Simulation summary

## chalcopyrite ZnGeP2, germanium-on-zinc antisite, in the growth that favours it most
r2SCAN with HSE06 band edges results
formation energy (EF = Eg/2): 1.15 eV

## La2Ag3Ga5 [P-4m2, No. 115]
PBEsol results
crystallographic density Dx: 7.84 g/cm3
E_hull (compound itself excluded from the hull): 2 meV/atom
DOS at the Fermi level: 0.38 per eV per atom

## La3Co2Ni7 [R-3m, No. 166]
r2SCAN results
Fermi-level DOS projected onto La 5d orbitals (per eV per La atom): 0.42
Fermi-level DOS projected onto La 4f orbitals (per eV per La atom): 0.071
Fermi-level DOS projected onto Co 3d orbitals (per eV per Co atom): 1.67
Fermi-level DOS projected onto Ni 3d orbitals (per eV per Ni atom): 0.59

## CaSO4 [Pmn21, No. 31]
r2SCAN+rVV10 results
formation energy from the elements: -2.41 eV/atom
observed: CaSO4 (Cmcm): formation enthalpy = -1432.7 kJ/mol, or -2.4748 eV/atom (298 K)